DFT results

We ran PBEsol on NdCuO₃ (space group Pm-3m, #221) and found that its conventional cell volume (Z = 1) is 53.68 Å³.
When ZrV₃Ru₄ (space group P4/mmm, #123) is calculated with MACE-MPA-0 (machine-learned potential), the conventional cell volume is 118.4 Å³ and the number of atoms in the cell is 8.
We ran MS0 on PbTl2Se2O8 (space group R-3m) and found that its unit cell volume (hexagonal axes) is 657.0 Å³ and its number of atoms in the cell is 39.
When BaSiS₃ (space group C2/m, #12) is calculated with r²SCANh, the cell volume V is 507.5 Å³, the number of atoms in the cell is 20 and the volume per atom is 25.37 Å³.
We ran LDA on Sn2SiC (space group R3m) and found that its unit cell volume (hexagonal axes, Z = 3) is 228.5 Å³.
When Hf₄Co₄Ge₇ (space group I4/mmm, #139) is calculated with r²SCAN, the unit cell volume (60 atoms) is 885.0 Å³ and the volume per atom is 14.75 Å³.
When BaCd2O3 (space group Immm) is calculated with r²SCAN, the cell volume is 187.0 Å³ and the number of formula units Z is 2.
When TaNbN2 (space group P3m1) is calculated with PET-OMat-S (machine-learned potential), the volume of the unit cell is 160.4 Å³ and the number of formula units Z is 3.